crystal, space group, case, method, solution energy of Cu [eV], solution enthalpy ΔH_sol of Cu at the solid solubility limit [eV], lattice volume change per dissolved copper atom [Å^3], heat of solution at saturation minus that from the element [eV]
Ti3VC3N, I4132, isolated Cu impurity, r2SCAN, 3.34, 3.34, 9.1, 0.00
titanium carbide (Ti7C6), R-3, isolated Cu impurity, r2SCAN, 2.93, 2.95, 8.9, 0.02